Computed values

Calculations on Ba$_{8}$Ca$_{3}$ [C2/m] with r²SCAN yield a single-crystal elastic constant C44 of 8.7 GPa, a single-crystal elastic constant C55 of 7.9 GPa, a single-crystal elastic constant C66 of 3.1 GPa, a single-crystal elastic constant C15 of -0.8 GPa, a single-crystal elastic constant C25 of -2.3 GPa and a single-crystal elastic constant C35 of 5.1 GPa. With r²SCAN+rVV10, we obtain for C$_{8}$H$_{8}$EuNO$_{9}$ [P$\bar{1}$] a single-crystal elastic constant C45 of 2.4 GPa, a single-crystal elastic constant C46 of -0.9 GPa and a single-crystal elastic constant C56 of -1.2 GPa. With r²SCAN, we obtain for Ca2AlRuO6 [C2/m] a single-crystal elastic constant C44 of 71.6 GPa, a single-crystal elastic constant C55 of 105 GPa, a single-crystal elastic constant C66 of 59.0 GPa, a single-crystal elastic constant C15 of 0.4 GPa, a single-crystal elastic constant C25 of -7.3 GPa and a single-crystal elastic constant C35 of -23.2 GPa. With r²SCAN, we obtain for Hf$_{6}$IrAs$_{2}$ [P$\bar{6}$2m] a single-crystal elastic constant C11 of 246 GPa, a single-crystal elastic constant C12 of 107 GPa, a single-crystal elastic constant C13 of 101 GPa, a single-crystal elastic constant C33 of 231 GPa and a single-crystal elastic constant C44 of 103 GPa. Calculations on Sc4TiIn3 [I4/mmm] with r²SCAN yield a single-crystal elastic constant C11 of 144 GPa, a single-crystal elastic constant C12 of 12.3 GPa, a single-crystal elastic constant C13 of 67.6 GPa, a single-crystal elastic constant C33 of 92.0 GPa, a single-crystal elastic constant C44 of 68.5 GPa and a single-crystal elastic constant C66 of 16.8 GPa. With r²SCAN+U, we obtain for MgNi2O4 [Cm] a single-crystal elastic constant C11 of 294 GPa, a single-crystal elastic constant C12 of 139 GPa, a single-crystal elastic constant C13 of 111 GPa, a single-crystal elastic constant C22 of 278 GPa, a single-crystal elastic constant C23 of 116 GPa and a single-crystal elastic constant C33 of 312 GPa. Calculations on BaRhSb2 [Cmcm] with r²SCAN+rVV10 yield a single-crystal elastic constant C11 of 106 GPa, a single-crystal elastic constant C12 of 42.0 GPa, a single-crystal elastic constant C13 of 41.3 GPa, a single-crystal elastic constant C22 of 115 GPa, a single-crystal elastic constant C23 of 56.8 GPa and a single-crystal elastic constant C33 of 126 GPa. Calculations on C$_{8}$H$_{13}$I$_{2}$NO [P2$_{1}$] with r²SCAN+rVV10 yield a single-crystal elastic constant C46 of 0.0 GPa.